DFT results

TcHfY₆Si₈O₂₈ in P1 was studied in DFT-HSE06, where its calculated band gap E_g equals 3.3 eV.

PtSiBi in C2/m was studied in DFT-r2SCAN, where its imaginary part of the dielectric constant due to interband transitions at 3 eV equals 16 and its imaginary part of the dielectric constant due to interband transitions at 5 eV equals 7.8.

a (101̄0)-oriented potassium nickel trichloride surface in P6₃cm (Cl-terminated, with KNiCl beneath) was studied in r2SCAN+U, where its surface energy equals 0.2 J m⁻².

Within r2SCAN+rVV10, Pd₃CoMoP₅ in P2 is found to have a calculated density of 7.01 g/cm^3, an energy above the convex hull of competing phases of 95 meV atom⁻¹, an E_coh per atom of 4.67 eV/atom and a N(E_F) of 0.33 per eV per atom.